First-principles data

At the Boltzmann equation in r2SCAN level, wakefieldite (YVO4) (temperature: 300) shows a mean lattice thermal conductivity at 300 K by the Boltzmann equation in r2SCAN of 9.28 W/(m K), a lattice thermal conductivity in its worst direction at 300 K by the Boltzmann equation in r2SCAN of 8.14 W/(m K), a ratio of the best direction's lattice thermal conductivity to the worst's at 300 K by the Boltzmann equation in r2SCAN of 1.42, a mean width of the phonons, as a share of their frequency, at 300 K by the Boltzmann equation in r2SCAN of 1.85 % and a share of the lattice thermal conductivity that is tunnelling between modes at 300 K by the Boltzmann equation in r2SCAN of 4.90 %. In the lab, it shows a thermal conductivity of 9.5 W/(m K) (single crystal, along c, undoped, approximate literature average).
At the Boltzmann equation in r2SCAN level, 3C-SiC (F-43m) (temperature: 300, grain: 20) shows a mean lattice thermal conductivity at 300 K by the Boltzmann equation in r2SCAN of 491.70 W/(m K), a lattice thermal conductivity in its worst direction at 300 K by the Boltzmann equation in r2SCAN of 491.70 W/(m K), a ratio of the best direction's lattice thermal conductivity to the worst's at 300 K by the Boltzmann equation in r2SCAN of 1.00, a mean width of the phonons, as a share of their frequency, at 300 K by the Boltzmann equation in r2SCAN of 0.13 %, a share of the lattice thermal conductivity that is tunnelling between modes at 300 K by the Boltzmann equation in r2SCAN of 0.66 % and a mean lattice thermal conductivity in r2SCAN at 300 K in grains of 20 nm of 37.5 W/(m K). Experiment gives it a thermal conductivity of 4.9 W/(cm K) (β).
According to Boltzmann equation in r2SCAN, BaSiO3 (P63/mmc) (temperature: 300) has a mean lattice thermal conductivity at 300 K by the Boltzmann equation in r2SCAN of 17.89 W/(m K), a lattice thermal conductivity in r2SCAN at 300 K in the worst direction of 4.00 W/(m K), a ratio of the lattice thermal conductivity in r2SCAN at 300 K in the best direction to that in the worst of 11.4, a mean width of the phonons, as a share of their frequency, in r2SCAN at 300 K of 2.2 % and a share of the lattice thermal conductivity that is tunnelling between modes at 300 K by the Boltzmann equation in r2SCAN of 2.66 %.
At the Boltzmann equation in r2SCAN level, GaAlAsP (R3m) (temperature: 300) shows a mean lattice thermal conductivity at 300 K by the Boltzmann equation in r2SCAN of 47.40 W/(m K), a lattice thermal conductivity in its worst direction at 300 K by the Boltzmann equation in r2SCAN of 38.83 W/(m K), a ratio of the best direction's lattice thermal conductivity to the worst's at 300 K by the Boltzmann equation in r2SCAN of 1.33, a mean width of the phonons, as a share of their frequency, at 300 K by the Boltzmann equation in r2SCAN of 0.37 % and a share of the lattice thermal conductivity that is tunnelling between modes at 300 K by the Boltzmann equation in r2SCAN of 0.20 %.
According to Boltzmann equation in r2SCAN, Cu2ZnGeTe2S2 (P1) (temperature: 300) has a mean lattice thermal conductivity at 300 K by the Boltzmann equation in r2SCAN of 6.11 W/(m K), a lattice thermal conductivity in its worst direction at 300 K by the Boltzmann equation in r2SCAN of 5.86 W/(m K), a ratio of the best direction's lattice thermal conductivity to the worst's at 300 K by the Boltzmann equation in r2SCAN of 1.13, a mean width of the phonons, as a share of their frequency, at 300 K by the Boltzmann equation in r2SCAN of 2.05 % and a share of the lattice thermal conductivity that is tunnelling between modes at 300 K by the Boltzmann equation in r2SCAN of 1.29 %.
At the Boltzmann equation in r2SCAN level, ThOs4Sb12 (Im-3) (temperature: 300) shows a mean lattice thermal conductivity at 300 K by the Boltzmann equation in r2SCAN of 0.87 W/(m K), a lattice thermal conductivity in its worst direction at 300 K by the Boltzmann equation in r2SCAN of 0.87 W/(m K), a ratio of the best direction's lattice thermal conductivity to the worst's at 300 K by the Boltzmann equation in r2SCAN of 1.00, a mean width of the phonons, as a share of their frequency, in r2SCAN at 300 K of 3.4 % and a share of the lattice thermal conductivity that is tunnelling between modes at 300 K by the Boltzmann equation in r2SCAN of 24.25 %.
According to Boltzmann equation in r2SCAN, ordered ZnSe0.5S0.5 (P-4m2) (temperature: 300) has a mean lattice thermal conductivity at 300 K by the Boltzmann equation in r2SCAN of 18.37 W/(m K), a lattice thermal conductivity in r2SCAN at 300 K in the worst direction of 17.0 W/(m K), a ratio of the best direction's lattice thermal conductivity to the worst's at 300 K by the Boltzmann equation in r2SCAN of 1.12, a mean width of the phonons, as a share of their frequency, at 300 K by the Boltzmann equation in r2SCAN of 1.36 % and a share of the lattice thermal conductivity that is tunnelling between modes at 300 K by the Boltzmann equation in r2SCAN of 0.40 %.
At the Boltzmann equation in r2SCAN+rVV10 level, Mg5Bi2Sb8 (I4122) (temperature: 300) shows a mean lattice thermal conductivity at 300 K by the Boltzmann equation in r2SCAN of 1.64 W/(m K), a lattice thermal conductivity in its worst direction at 300 K by the Boltzmann equation in r2SCAN of 1.55 W/(m K), a ratio of the best direction's lattice thermal conductivity to the worst's at 300 K by the Boltzmann equation in r2SCAN of 1.16, a mean width of the phonons, as a share of their frequency, at 300 K by the Boltzmann equation in r2SCAN of 1.31 % and a share of the lattice thermal conductivity that is tunnelling between modes at 300 K by the Boltzmann equation in r2SCAN of 7.97 %.
At the Boltzmann equation in r2SCAN+rVV10 level, NaMgBi (P4/nmm) (temperature: 300) shows a mean lattice thermal conductivity at 300 K by the Boltzmann equation in r2SCAN of 2.54 W/(m K), a lattice thermal conductivity in its worst direction at 300 K by the Boltzmann equation in r2SCAN of 1.82 W/(m K), a ratio of the best direction's lattice thermal conductivity to the worst's at 300 K by the Boltzmann equation in r2SCAN of 1.60, a mean width of the phonons, as a share of their frequency, at 300 K by the Boltzmann equation in r2SCAN of 3.74 % and a share of the lattice thermal conductivity that is tunnelling between modes at 300 K by the Boltzmann equation in r2SCAN of 2.47 %.
According to Boltzmann equation in r2SCAN, YSF (P-6m2) (temperature: 300, grain: 20) has a mean lattice thermal conductivity at 300 K by the Boltzmann equation in r2SCAN of 7.39 W/(m K), a lattice thermal conductivity in its worst direction at 300 K by the Boltzmann equation in r2SCAN of 7.26 W/(m K), a ratio of the best direction's lattice thermal conductivity to the worst's at 300 K by the Boltzmann equation in r2SCAN of 1.05, a mean width of the phonons, as a share of their frequency, at 300 K by the Boltzmann equation in r2SCAN of 2.00 %, a share of the lattice thermal conductivity that is tunnelling between modes at 300 K by the Boltzmann equation in r2SCAN of 2.00 % and a mean lattice thermal conductivity in r2SCAN at 300 K in grains of 20 nm of 3.7 W/(m K).